DFT results

crystal	space group	method	remark	result
Ni₂Fe₃P₆TeO₂₄	R3	r2SCAN+U and HSE06	signs depend on the cell's orientation	piezoelectric polarisation per unit strain, e11 -0.08 C/m2; piezoelectric polarisation per unit strain, e14 0.01 C/m2; piezoelectric polarisation per unit strain, e15 0.02 C/m2; piezoelectric polarisation per unit strain, e22 -0.16 C/m2; piezoelectric polarisation per unit strain, e31 0.21 C/m2; piezoelectric polarisation per unit strain, e33 0.27 C/m2
Mg2InNbN4	Pmn21	r2SCAN	signs depend on the cell's orientation	piezoelectric polarisation per unit strain, e15 0.19 C/m2; piezoelectric polarisation per unit strain, e24 0.27 C/m2; piezoelectric polarisation per unit strain, e31 0.48 C/m2; piezoelectric polarisation per unit strain, e32 0.40 C/m2; piezoelectric polarisation per unit strain, e33 -1.30 C/m2
Y₄Al₄O₁₁	P1	r2SCAN	signs depend on the cell's orientation	piezoelectric polarisation per unit strain, e11 -0.20 C/m2; piezoelectric polarisation per unit strain, e12 0.30 C/m2; piezoelectric polarisation per unit strain, e13 0.01 C/m2; piezoelectric polarisation per unit strain, e14 -0.21 C/m2; piezoelectric polarisation per unit strain, e15 0.19 C/m2; piezoelectric polarisation per unit strain, e16 -0.03 C/m2
ZrGeTeSe₃	Cmc2₁	r2SCAN+rVV10 and r2SCAN	signs depend on the cell's orientation	piezoelectric polarisation per unit strain, e15 0.03 C/m2; piezoelectric polarisation per unit strain, e24 0.13 C/m2; piezoelectric polarisation per unit strain, e31 -0.25 C/m2; piezoelectric polarisation per unit strain, e32 0.15 C/m2; piezoelectric polarisation per unit strain, e33 0.08 C/m2
TiMnRhSi	F-43m	r2SCAN	signs depend on the cell's orientation	piezoelectric polarisation per unit strain, e14 -0.61 C/m2
BiSbTe₃	R3m	r2SCAN+rVV10 and r2SCAN	signs depend on the cell's orientation	piezoelectric polarisation per unit strain, e15 0.30 C/m2; piezoelectric polarisation per unit strain, e22 0.37 C/m2; piezoelectric polarisation per unit strain, e31 0.02 C/m2; piezoelectric polarisation per unit strain, e33 0.15 C/m2
MgSc₂VO₆	P1	r2SCAN+U and HSE06	signs depend on the cell's orientation	piezoelectric polarisation per unit strain, e21 0.22 C/m2; piezoelectric polarisation per unit strain, e22 -0.17 C/m2; piezoelectric polarisation per unit strain, e23 0.06 C/m2; piezoelectric polarisation per unit strain, e24 0.26 C/m2; piezoelectric polarisation per unit strain, e25 -0.06 C/m2; piezoelectric polarisation per unit strain, e26 -0.21 C/m2
MgIn₂GeO₆	R3	r2SCAN	signs depend on the cell's orientation	piezoelectric polarisation per unit strain, e11 -0.22 C/m2; piezoelectric polarisation per unit strain, e14 0.08 C/m2; piezoelectric polarisation per unit strain, e15 -0.27 C/m2; piezoelectric polarisation per unit strain, e22 0.02 C/m2; piezoelectric polarisation per unit strain, e31 -0.64 C/m2; piezoelectric polarisation per unit strain, e33 -1.72 C/m2
BiIrSe	P213	r2SCAN	signs depend on the cell's orientation	piezoelectric polarisation per unit strain, e14 -0.10 C/m2
Ag₂SiSe₃	Cc	r2SCAN+rVV10 and r2SCAN	signs depend on the cell's orientation	piezoelectric polarisation per unit strain, e31 -0.06 C/m2; piezoelectric polarisation per unit strain, e32 0.01 C/m2; piezoelectric polarisation per unit strain, e33 0.26 C/m2; piezoelectric polarisation per unit strain, e35 0.11 C/m2
Ag₃NbSe₄	P-43m	r2SCAN+rVV10 and r2SCAN	signs depend on the cell's orientation	piezoelectric polarisation per unit strain, e14 -0.07 C/m2
Mg3Cr2O8	C2221	r2SCAN+U and HSE06	signs depend on the cell's orientation	piezoelectric polarisation per unit strain, e14 0.38 C/m2; piezoelectric polarisation per unit strain, e25 -0.38 C/m2; piezoelectric polarisation per unit strain, e36 -0.35 C/m2
TiAuIn	F-43m	r2SCAN	signs depend on the cell's orientation	piezoelectric polarisation per unit strain, e14 -0.11 C/m2
Li₄TaNb₃O₁₂	R3	r2SCAN	signs depend on the cell's orientation	piezoelectric polarisation per unit strain, e11 0.02 C/m2; piezoelectric polarisation per unit strain, e14 0.03 C/m2; piezoelectric polarisation per unit strain, e15 3.71 C/m2; piezoelectric polarisation per unit strain, e22 -2.51 C/m2; piezoelectric polarisation per unit strain, e31 0.37 C/m2; piezoelectric polarisation per unit strain, e33 1.78 C/m2
NH₄VO(PO₄)·H₂O	P2₁	r2SCAN+U+rVV10 and HSE06	signs depend on the cell's orientation	piezoelectric polarisation per unit strain, e34 -0.03 C/m2; piezoelectric polarisation per unit strain, e36 -0.03 C/m2
Li₂ZnSnS₄	Pc	r2SCAN	signs depend on the cell's orientation	piezoelectric polarisation per unit strain, e11 -0.28 C/m2; piezoelectric polarisation per unit strain, e12 0.15 C/m2; piezoelectric polarisation per unit strain, e13 0.18 C/m2; piezoelectric polarisation per unit strain, e15 -0.01 C/m2; piezoelectric polarisation per unit strain, e24 0.01 C/m2; piezoelectric polarisation per unit strain, e26 0.15 C/m2
Cu3PS4	Pmn21	r2SCAN	signs depend on the cell's orientation	piezoelectric polarisation per unit strain, e15 -0.01 C/m2; piezoelectric polarisation per unit strain, e24 0.05 C/m2; piezoelectric polarisation per unit strain, e31 0.10 C/m2; piezoelectric polarisation per unit strain, e32 0.11 C/m2; piezoelectric polarisation per unit strain, e33 -0.23 C/m2
CuZnW₂O₈	P1	r2SCAN and HSE06	signs depend on the cell's orientation	piezoelectric polarisation per unit strain, e21 -0.14 C/m2; piezoelectric polarisation per unit strain, e22 -0.12 C/m2; piezoelectric polarisation per unit strain, e23 -0.18 C/m2; piezoelectric polarisation per unit strain, e24 -0.38 C/m2; piezoelectric polarisation per unit strain, e25 -0.38 C/m2; piezoelectric polarisation per unit strain, e26 -0.06 C/m2
Ca₃Cr₂O₈	C2	r2SCAN+U and HSE06	signs depend on the cell's orientation	piezoelectric polarisation per unit strain, e14 0.00 C/m2; piezoelectric polarisation per unit strain, e16 0.74 C/m2; piezoelectric polarisation per unit strain, e21 0.86 C/m2; piezoelectric polarisation per unit strain, e22 -0.53 C/m2; piezoelectric polarisation per unit strain, e23 -0.10 C/m2; piezoelectric polarisation per unit strain, e25 0.24 C/m2
Mg₂CdO₃	Cc	r2SCAN	signs depend on the cell's orientation	piezoelectric polarisation per unit strain, e11 0.65 C/m2; piezoelectric polarisation per unit strain, e12 -0.68 C/m2; piezoelectric polarisation per unit strain, e13 0.00 C/m2; piezoelectric polarisation per unit strain, e15 0.44 C/m2; piezoelectric polarisation per unit strain, e24 0.45 C/m2; piezoelectric polarisation per unit strain, e26 -0.65 C/m2
MnTi2GeO6	R3	r2SCAN+U and HSE06	signs depend on the cell's orientation	piezoelectric polarisation per unit strain, e11 -1.52 C/m2; piezoelectric polarisation per unit strain, e14 -0.21 C/m2; piezoelectric polarisation per unit strain, e15 -1.03 C/m2; piezoelectric polarisation per unit strain, e22 0.18 C/m2; piezoelectric polarisation per unit strain, e31 -0.85 C/m2; piezoelectric polarisation per unit strain, e33 0.43 C/m2
In₄AsP₃	Amm2	r2SCAN+rVV10 and r2SCAN	signs depend on the cell's orientation	piezoelectric polarisation per unit strain, e15 -0.01 C/m2; piezoelectric polarisation per unit strain, e24 0.01 C/m2; piezoelectric polarisation per unit strain, e31 -0.01 C/m2; piezoelectric polarisation per unit strain, e32 0.01 C/m2; piezoelectric polarisation per unit strain, e33 0.00 C/m2
InSbS	Cm	r2SCAN+rVV10 and r2SCAN	signs depend on the cell's orientation	piezoelectric polarisation per unit strain, e11 -0.19 C/m2; piezoelectric polarisation per unit strain, e12 0.07 C/m2; piezoelectric polarisation per unit strain, e13 0.04 C/m2; piezoelectric polarisation per unit strain, e15 -0.18 C/m2; piezoelectric polarisation per unit strain, e24 -0.60 C/m2; piezoelectric polarisation per unit strain, e26 -0.15 C/m2
BiSnBS₄	P2₁	r2SCAN+rVV10 and r2SCAN	signs depend on the cell's orientation	piezoelectric polarisation per unit strain, e14 0.01 C/m2; piezoelectric polarisation per unit strain, e16 -0.08 C/m2; piezoelectric polarisation per unit strain, e21 -0.42 C/m2; piezoelectric polarisation per unit strain, e22 0.24 C/m2; piezoelectric polarisation per unit strain, e23 -0.05 C/m2; piezoelectric polarisation per unit strain, e25 0.38 C/m2
Sr₃ZrV₂O₉	C2	r2SCAN+U and HSE06	signs depend on the cell's orientation	piezoelectric polarisation per unit strain, e34 -1.28 C/m2; piezoelectric polarisation per unit strain, e36 -0.76 C/m2
Se₂S	P2₁	r2SCAN+rVV10 and r2SCAN	signs depend on the cell's orientation	piezoelectric polarisation per unit strain, e14 0.07 C/m2; piezoelectric polarisation per unit strain, e16 0.04 C/m2; piezoelectric polarisation per unit strain, e21 0.03 C/m2; piezoelectric polarisation per unit strain, e22 0.13 C/m2; piezoelectric polarisation per unit strain, e23 0.06 C/m2; piezoelectric polarisation per unit strain, e25 0.09 C/m2
Bi₃TiSbO₉	P2₁	r2SCAN	signs depend on the cell's orientation	piezoelectric polarisation per unit strain, e14 -0.45 C/m2; piezoelectric polarisation per unit strain, e16 1.73 C/m2; piezoelectric polarisation per unit strain, e21 3.26 C/m2; piezoelectric polarisation per unit strain, e22 4.46 C/m2; piezoelectric polarisation per unit strain, e23 2.40 C/m2; piezoelectric polarisation per unit strain, e25 -0.50 C/m2
MgCdGe₂As₄	I-4	r2SCAN+rVV10 and r2SCAN	signs depend on the cell's orientation	piezoelectric polarisation per unit strain, e14 0.08 C/m2; piezoelectric polarisation per unit strain, e15 0.03 C/m2; piezoelectric polarisation per unit strain, e31 0.05 C/m2; piezoelectric polarisation per unit strain, e36 -0.01 C/m2
ScSnF₇	P2₁	r2SCAN	signs depend on the cell's orientation	piezoelectric polarisation per unit strain, e34 0.04 C/m2; piezoelectric polarisation per unit strain, e36 -0.11 C/m2
(O₂)SnF₅	C2	r2SCAN+rVV10 and HSE06	signs depend on the cell's orientation	piezoelectric polarisation per unit strain, e34 -0.14 C/m2; piezoelectric polarisation per unit strain, e36 -0.11 C/m2
HfV₃O₉	Cc	r2SCAN+U and HSE06	signs depend on the cell's orientation	piezoelectric polarisation per unit strain, e11 -0.17 C/m2; piezoelectric polarisation per unit strain, e12 -0.16 C/m2; piezoelectric polarisation per unit strain, e13 -0.09 C/m2; piezoelectric polarisation per unit strain, e15 -0.07 C/m2; piezoelectric polarisation per unit strain, e24 0.00 C/m2; piezoelectric polarisation per unit strain, e26 0.07 C/m2
Pb₄Zr₃TiO₁₂	Pm	r2SCAN	signs depend on the cell's orientation	piezoelectric polarisation per unit strain, e31 -2.28 C/m2; piezoelectric polarisation per unit strain, e32 1.98 C/m2; piezoelectric polarisation per unit strain, e33 5.02 C/m2; piezoelectric polarisation per unit strain, e35 -0.19 C/m2